amorphous O<sub>0.6</sub>La<sub>0.4</sub>, Mg-for-La substitution / HSE06 (remark: this method missed its lab check; a learned potential made the glass) / standard deviation over sites of the vertical level above valence band (charge 0 to -1) 0.38 eV